Within r2SCAN with HSE06 band edges, the nitrogen self-interstitial (N_i) in chalcopyrite zinc tin nitride (remark: further charges may be stable) is found to have a ZPL (h⁺ capture at q = +1) of 0.76 eV, a relaxation energy E_rel (hole capture, initial charge +1) of 0.53 eV, an avg. phonon energy (h⁺ capture at q = +1) of 104 meV, a lower limit of the Huang-Rhys parameter for hole capture at q = +1 of 5.1 and a classical hole capture barrier (q = +1) of 0.02 eV.